Calculations on BaPdIn<sub>4</sub> [Cmcm] with r2SCAN meta-GGA yield a hull distance of 28 meV atom⁻¹, an atomization energy per atom of 3.18 eV per atom, a D(E<sub>F</sub>) of 0.38 per eV per atom, a Sommerfeld parameter γ from the bare DOS at E<sub>F</sub> of 5.40 mJ/(mol K²) and a density of 7.47 g cm⁻³.
Calculations on NbIrZn<sub>2</sub> [Pmmn] with r2SCAN meta-GGA yield a hull distance of 19 meV atom⁻¹, an atomization energy per atom of 4.49 eV per atom, a D(E<sub>F</sub>) of 0.25 per eV per atom, a Sommerfeld parameter γ from the bare DOS at E<sub>F</sub> of 2.40 mJ/(mol K²), a density of 11.34 g cm⁻³ and a ΔH<sub>f</sub> (incl. SOC) of -0.366 eV per atom.
With r2SCAN meta-GGA, we obtain for Pd3Pt [P-6m2] a hull distance of 24 meV atom⁻¹, an atomization energy per atom of 4.50 eV per atom, a D(E<sub>F</sub>) of 1.39 per eV per atom, a Sommerfeld parameter γ from the bare DOS at E<sub>F</sub> of 13.08 mJ/(mol K²), a density of 14.17 g cm⁻³ and a ΔH<sub>f</sub> (incl. SOC) of -0.005 eV per atom.
Calculations on Ti4RuRh3 [P4/mmm] with r2SCAN meta-GGA yield a hull distance of 31 meV atom⁻¹, an atomization energy per atom of 5.96 eV per atom, a D(E<sub>F</sub>) of 0.94 per eV per atom, a Sommerfeld parameter γ from the bare DOS at E<sub>F</sub> of 17.68 mJ/(mol K²) and a density of 8.52 g cm⁻³.
Calculations on Zr<sub>4</sub>VNi<sub>4</sub>P<sub>4</sub> [I4/m] with r2SCAN meta-GGA yield a hull distance of 69 meV atom⁻¹, an atomization energy per atom of 5.68 eV per atom, a D(E<sub>F</sub>) of 0.66 per eV per atom, a Sommerfeld parameter γ from the bare DOS at E<sub>F</sub> of 20.3 mJ/(mol K²) and a density of 6.98 g cm⁻³.
Calculations on Ni3Pd [P63/mmc] with r2SCAN meta-GGA yield a hull distance of 80 meV atom⁻¹, an atomization energy per atom of 4.44 eV per atom, a D(E<sub>F</sub>) of 1.28 per eV per atom, a Sommerfeld parameter γ from the bare DOS at E<sub>F</sub> of 12.04 mJ/(mol K²) and a density of 9.97 g cm⁻³.
With r2SCAN meta-GGA, we obtain for Mg<sub>2</sub>Ru<sub>5</sub>GaSi<sub>2</sub> [P4/mbm] a hull distance of 53 meV atom⁻¹, an atomization energy per atom of 5.07 eV per atom, a D(E<sub>F</sub>) of 0.58 per eV per atom, a Sommerfeld parameter γ from the bare DOS at E<sub>F</sub> of 13.7 mJ/(mol K²) and a density of 7.78 g cm⁻³.
With r2SCAN meta-GGA, we obtain for Ca6Ag2In [Immm] a hull distance of 23 meV atom⁻¹, an atomization energy per atom of 2.59 eV per atom, a D(E<sub>F</sub>) of 0.65 per eV per atom, a Sommerfeld parameter γ from the bare DOS at E<sub>F</sub> of 13.77 mJ/(mol K²) and a density of 3.35 g cm⁻³.
With r2SCAN, harmonic, we obtain for ScGaO<sub>3</sub> [P6<sub>3</sub>cm] a r2SCAN ratio of the top to the bottom of the first phonon gap (1 if gapless) of 1, a r2SCAN ZPE of 70.9 meV atom⁻¹ and a S<sub>vib</sub>(298 K, r2SCAN) of 81.0 J/(mol K).
Calculations on HfTaV<sub>2</sub>Ge<sub>2</sub> [P4mm] with PBEsol+DMFT yield a Sommerfeld coefficient γ of 6.930 mJ/(mol K²).
With r2SCAN meta-GGA, we obtain for Cu<sub>3</sub>Al [Pnma] a hull distance of 43 meV atom⁻¹, an atomization energy per atom of 3.97 eV per atom, a D(E<sub>F</sub>) of 0.30 per eV per atom, a Sommerfeld parameter γ from the bare DOS at E<sub>F</sub> of 2.88 mJ/(mol K²) and a density of 7.43 g cm⁻³.
With r2SCAN+rVV10, we obtain for La<sub>5</sub>CTe<sub>4</sub> [I4] a hull distance of 57 meV atom⁻¹, an atomization energy per atom of 5.37 eV per atom, a D(E<sub>F</sub>) of 0.63 per eV per atom, a Sommerfeld parameter γ from the bare DOS at E<sub>F</sub> of 14.8 mJ/(mol K²), a density of 6.44 g cm⁻³ and a ΔH<sub>f</sub> (incl. SOC) of -1.482 eV per atom.